Calculated properties

PbS (space group P2₁/m, no. 11) / r2SCAN meta-GGA / lowest zone-centre optic mode frequency (negative when imaginary) 28.59 cm^-1 / orientationally averaged electronic relative permittivity εr,∞ 8.219 / long-wavelength index of refraction (isotropic average) 2.867 [observed: PbS (Fm-3m): electronic permittivity = 17.9 (298 K); PbS (galena, Fm-3m): refractive index = 4.3 (single crystal, absorbing crystal)]
Sc₂InAlN₄ (space group R3m, no. 160) / GGA-PBEsol / lowest zone-centre optic mode frequency (negative when imaginary) 112.0 cm^-1 / orientationally averaged electronic relative permittivity εr,∞ 9.081 / long-wavelength index of refraction (isotropic average) 3.014
Hf2RuCu (space group Fm-3m), -0.8% uniaxial strain along [110] / r2SCAN meta-GGA / lowest zone-centre optic mode frequency (negative when imaginary) 117.4 cm^-1
ZnCdSn₃O₈ (space group Cm, no. 8), uniaxial [010] strain of +1% / r2SCAN meta-GGA / lowest zone-centre optic mode frequency (negative when imaginary) 98.99 cm^-1 / orientationally averaged electronic relative permittivity εr,∞ 3.969 / long-wavelength index of refraction (isotropic average) 1.992
InGa2P2As (space group Cm) / r2SCAN meta-GGA / lowest zone-centre optic mode frequency (negative when imaginary) 75.94 cm^-1 / mean phonon thermal conductivity κph at a temperature of 300 K 30.62 W/(m K) / orientation-averaged phonon thermal conductivity at 300 K for isotopically pure material 31.11 W/(m K)
HfTiVN3 (space group P3m1) / GGA-PBEsol / lowest zone-centre optic mode frequency (negative when imaginary) 141.3 cm^-1
Ga₄AlN₃Sb₂ (space group R3m, no. 160) / PET-MAD-S 1.6 (machine-learned potential) / lowest zone-centre optic mode frequency (negative when imaginary) -38.84 cm^-1
Ba₂CuO₂F (space group R3̄m, no. 166), +2% biaxial strain in (0001), no Poisson relaxation / r2SCAN meta-GGA / lowest zone-centre optic mode frequency (negative when imaginary) 46.38 cm^-1 / orientationally averaged electronic relative permittivity εr,∞ 3.418 / long-wavelength index of refraction (isotropic average) 1.849 / ne − no -0.132
Ag2AlGaS4 (space group I-4) / GGA-PBEsol / lowest zone-centre optic mode frequency (negative when imaginary) 35.11 cm^-1 / orientationally averaged electronic relative permittivity εr,∞ 6.780 / long-wavelength index of refraction (isotropic average) 2.604 / ne − no -0.056
Sb₂OSeS (space group P1, no. 1) / DFT-LDA / lowest zone-centre optic mode frequency (negative when imaginary) 29.15 cm^-1
wurtzite CdSe / HSE06 hybrid DFT / lowest zone-centre optic mode frequency (negative when imaginary) 36.78 cm^-1
hexagonal diamond Si (space group P6₃/mmc, no. 194), -2% isotropic strain within the (112̄0) plane / HSE06 hybrid DFT / lowest zone-centre optic mode frequency (negative when imaginary) 93.77 cm^-1
IrSn₂ (space group Fm3̄m, no. 225) / GGA-PBEsol / lowest zone-centre optic mode frequency (negative when imaginary) 145.9 cm^-1
MgHgSe2 (space group I-42d), -2% uniaxial strain along [001] / GGA-PBEsol / lowest zone-centre optic mode frequency (negative when imaginary) 27.95 cm^-1
LaBr₂I (space group R3̄m, no. 166) / HSE06+D3(BJ) / lowest zone-centre optic mode frequency (negative when imaginary) 39.74 cm^-1
SrAgGe₃ (space group I4mm, no. 107) / GGA-PBEsol / lowest zone-centre optic mode frequency (negative when imaginary) 72.02 cm^-1 / phonon resistivity ρph perpendicular to c at T = 300 K 18.66 μΩ-cm / c-axis ρe-ph at 300 K 142.0 μΩ-cm / dimensionless electron–phonon coupling λel-ph 0.622 / electronic mean free path at T = 300 K 7.402 nm
BaNiCu (space group P6̄m2, no. 187) / GGA-PBEsol / lowest zone-centre optic mode frequency (negative when imaginary) 91.21 cm^-1 / phonon resistivity ρph perpendicular to c at T = 300 K 11.45 μΩ-cm / c-axis ρe-ph at 300 K 28.61 μΩ-cm / dimensionless electron–phonon coupling λel-ph 0.155 / electronic mean free path at T = 300 K 12.27 nm
TiRhNi2 (space group I4/mmm), at 4.5 GPa / MACE-MPA-0 (machine-learned potential) / lowest zone-centre optic mode frequency (negative when imaginary) 138.7 cm^-1
AgAlSe2 (space group P3m1), +0.75% uniaxial strain along [1-100] / CHGNet 0.3.0 (machine-learned potential) / lowest zone-centre optic mode frequency (negative when imaginary) 35.82 cm^-1
RbMgAuTe2 (space group Cmme) / SOGGA / lowest zone-centre optic mode frequency (negative when imaginary) -28.48 cm^-1 / orientationally averaged electronic relative permittivity εr,∞ 6.322 / long-wavelength index of refraction (isotropic average) 2.514
famatinite Cu₃SbS₄ (space group I4̄2m, no. 121) / AM05 / lowest zone-centre optic mode frequency (negative when imaginary) 77.48 cm^-1
Y₂CoPt₃Si₄ (space group P4̄m2, no. 115) / GGA-PBEsol / lowest zone-centre optic mode frequency (negative when imaginary) 74.98 cm^-1
BeTe (space group P4₂/mnm, no. 136), uniaxial [110] strain of -2% / r2SCAN+D4 / lowest zone-centre optic mode frequency (negative when imaginary) 18.15 cm^-1 / orientationally averaged electronic relative permittivity εr,∞ 6.580 / long-wavelength index of refraction (isotropic average) 2.565 [observed: unstrained BeTe (F-43m): refractive index = 2.65 (at 589 nm); unstrained BeTe (zinc blende, F-43m): electronic permittivity = 7 (298 K, infrared reflection)]
Rb₂SeO₂F₄ (space group I4/mmm, no. 139) / SevenNet-0 (machine-learned potential) / lowest zone-centre optic mode frequency (negative when imaginary) 49.27 cm^-1